PET-OMat-S (machine-learned potential) gives Ba$_3$SrSi$_2$S$_8$ (No. 5) a unit cell volume of 795.2 Å³ and a number of atoms in the cell of 28.
DFT-r2SCAN predicts that NaPd7H2 (Fm-3m) has a unit cell volume of 506.8 Å³, a number of formula units Z of 4 and a volume per atom of 12.67 Å³.
r²SCAN+rVV10 predicts that NaTlPb$_2$Br$_6$ (No. 146) has a unit cell volume (hexagonal axes, Z = 3) of 1060 Å³ and a volume per atom of 35.35 Å³.
r²SCAN+U gives BaCo$_2$RuO$_5$ (No. 166) a unit cell volume (hexagonal axes, Z = 12) of 1404 Å³.
PET-OMAD-S (machine-learned potential) gives SiGe$_5$ (No. 115) a unit cell volume (Z = 2) of 266.9 Å³.
r²SCAN+rVV10 gives HgGaCl3 (P21) a unit cell volume of 252.9 Å³ and a number of formula units Z of 2.
r²SCAN+U gives cubic spinel CdCr$_2$O$_4$ a unit cell volume of 641.8 Å³ and a number of formula units Z of 8.
r²SCAN+rVV10 gives Rh$_2$AgZn$_3$ (No. 123) a unit cell volume of 82.86 Å³ and a number of atoms in the cell of 6.